With r²SCAN, we obtain for Cs2SF6 (P4mm) a magnetization M of 0.00 μB per atom.
With r2SCAN+U, we obtain for La3CdMn4O12 (R-3c) a magnetization M of 0.75 μB per atom.